Computed values

r²SCAN predicts that 151Eu Mössbauer spectroscopy of AlEuH5 (space group P212121) has a Eu Mössbauer isomer shift with respect to EuF3 of -12.8 mm/s, an electric quadrupole interaction parameter eQV_zz for europium of -3.32 mm/s, a Vzz at the Eu nucleus of -2.64 ×10²¹ V/m² and an EFG asymmetry parameter η at the Eu site of 0.34.